DFT results

According to GGA-PBEsol, LiTiRhSn (F-43m) has a crystal density of 7.615 g/cm^3, a mean nearest-neighbour (NN) spacing of 2.695 Å, an a of 6.224 Å and an average nearest-neighbor distance at the 8-coordinate Ti site of 2.695 Å.
According to r²SCAN, Nb4Ru4CN3 (Pmm2) has a crystal density of 9.542 g/cm^3 and a mean nearest-neighbour (NN) spacing of 2.090 Å.
At the r²SCAN level, PdPt2Ag4 (R-3m) shows a crystal density of 13.3 g/cm^3.
At the r²SCAN level, PtAlNbO6 (P21212) shows a crystal density of 7.37 g/cm^3, an energy above the convex hull of competing phases of 17 meV/atom and a cohesive energy E_c of 5.89 eV per atom.
According to r2SCAN+rVV10, magnesium selenide (I-43m) has a crystal density of 2.62 g/cm^3, an energy above the convex hull of competing phases of 175 meV/atom and a cohesive energy E_c of 3.56 eV per atom. In the lab, MgSe (phase not stated) shows a cohesive energy of 662 kJ/mol, or 3.43 eV per atom (heats of formation). In the lab, MgSe (rock salt, Fm-3m) shows a density of 4.21 g/cm³.
According to r2SCAN+rVV10, ScSiS3 (R-3) has a crystal density of 2.66 g/cm^3 and a cohesive energy E_c of 5.05 eV per atom.
According to r²SCAN, MgSnAsP (Cc) has a crystal density of 3.93 g/cm^3, an energy above the convex hull of competing phases of 2 meV/atom and a cohesive energy E_c of 3.22 eV per atom.
At the r²SCAN level, AuInSe2 (P42/m) shows a crystal density of 6.02 g/cm^3 and a cohesive energy E_c of 3.16 eV per atom.
At the r²SCAN level, YZnSn (P63/mmc) shows a crystal density of 6.53 g/cm^3, an energy above the convex hull of competing phases of -63 meV/atom, a cohesive energy E_c of 3.64 eV per atom and a D(E_F) of 0.15 per eV per atom.
According to r²SCAN, YFe4Ge6 (I-42m) has a crystal density of 7.35 g/cm^3.
At the r2SCAN+rVV10 level, NaGaTe3 (Pnma) shows a crystal density of 4.88 g/cm^3, an energy above the convex hull of competing phases of 14 meV/atom and a cohesive energy E_c of 2.90 eV per atom.
According to r2SCAN+rVV10, ordered Mg0.5Cd0.25Zn0.25Se (I-42m) has a crystal density of 4.39 g/cm^3, an energy above the convex hull of competing phases of 20 meV/atom and a cohesive energy E_c of 3.29 eV per atom.